Simulation summary

C7H6N4Se in No. 2 was studied in r2SCAN+D3(BJ) (remark: doubtful), where its reciprocal of the direction-averaged inverse hole effective mass equals 2.195 m0.

Within DFT-r2SCAN, Cr4AlB4 in No. 71 (spin-orbit: if heavy) is found to have an electrical resistivity due to phonon scattering at 300 K in the direction of highest conductivity (r²SCAN plus any spin-orbit coupling correction) of 16.14 μΩ·cm, a resistivity along the most resistive direction divided by that along the least resistive (r²SCAN, any spin-orbit correction included) of 11.25, a phonon-limited resistivity at 77 K from the Ziman formula (r2SCAN, including any spin-orbit correction) of 1.31 μΩ·cm, a phonon-limited TCR at 300 K (r2SCAN, including any SOC correction) of 0.458 % per K, a r2SCAN Drude scattering time τ of electrons at 300 K, including any SOC correction of 25.4 fs and a r²SCAN intraband plasma frequency with spin-orbit coupling correction, if any of 2.68 eV.

Within DFT-HSE06, the (100) face of Bi5Nb3O15 in No. 30 (terminated by half a layer of Bi over 2 O, from the bulk band edges) is found to have a surface ionization energy of 5.44 eV.

Within HSE06 with spin–orbit coupling, electrons in TlP5 in Pmc21 is found to have a (S²σ/τ)_max at T = 300 K of 8.2 ×10¹⁰ W/(m K² s), a (S²σ/τ)_max at T = 600 K of 19 ×10¹⁰ W/(m K² s) and a (S²σ/τ)_max at T = 900 K of 26 ×10¹⁰ W/(m K² s).

A 2D sheet of In3GaTe2Se2 in No. 6 (1-layer) was studied in PET-OMat-S+D3(BJ) (machine-learned potential), where its ΔHf equals -0.31 eV atom⁻¹.

Within HSE06 with spin–orbit coupling, n-type carriers in double perovskite Sr2CdTeO6 is found to have a thermoelectric power (TEP) at 900 K with doping of 1e+18 per cubic centimetre of -515 μV/K, a thermoelectric power (TEP) at 900 K with doping of 1e+19 per cubic centimetre of -319 μV/K and a thermoelectric power (TEP) at 900 K with doping of 1e+20 per cubic centimetre of -140 μV/K.

Hf3CuZn12 in No. 123 was studied in DFT-r2SCAN, where its reflectance at 450 nm equals 50 %, its reflectance at 550 nm equals 54 %, its reflectance at 633 nm equals 64 % and its reflectance at 650 nm equals 63 %.

Within r2SCAN+U, RbCaCeBr6 in P-31c is found to have a ΔE_hull of 16 meV per atom and a calculated density of 3.39 g/cc.

Li2BeZnSb2 in P-4m2 was studied in DFT-r2SCAN, where its ΔHf equals -0.34 eV atom⁻¹.

TiNb5Ga2C2 in No. 38 (at the lattice parameters of Zr5TiGa2C2) was studied in DFT-r2SCAN, where its K0 equals 63 GPa.

Pb2Pd(SeO3)2Cl2 in No. 14 was studied in DFT-r2SCAN, where its K0 equals 36 GPa.

DyNi4Si in No. 65 was studied in DFT-r2SCAN, where its shortest Ni–Si distance equals 2.34 Å and its shortest Dy–Ni distance equals 2.76 Å.

Within DFT-r2SCAN, CsSbO2 in No. 15 is found to have a vibrational free energy F_vib at T = 50 K of 44 meV per atom, a vibrational free energy F_vib at T = 100 K of 39 meV per atom, a vibrational free energy F_vib at T = 200 K of 17 meV per atom, a vibrational free energy F_vib at T = 298 K of -13 meV per atom, a vibrational free energy F_vib at T = 600 K of -145 meV per atom and a vibrational free energy F_vib at T = 1000 K of -377 meV per atom.

Within DFT-HSE06, the point defect P_{Si} in amorphous Al2SiO5 (averaged over sites) (remark: this method missed its lab check; a learned potential made the glass; HSE06 spreads holes too much in silica; often inside a band) is found to have an E_vert(0→-1) referenced to the valence band maximum of 5.89 eV and a vertical transition level (0 → -1), depth below the conduction band minimum of -0.15 eV.

Ti5WMn6 in No. 65 was studied in DFT-r2SCAN, where its magnetization equals 0.22 T and its spin polarization of the density of states at the Fermi level equals -75 %.

Within DFT-r2SCAN, the (101) surface of Sc2MgZr in P4/mmm (ending in half a plane of Zr over Sc) is found to have a workfunction of 3.39 eV.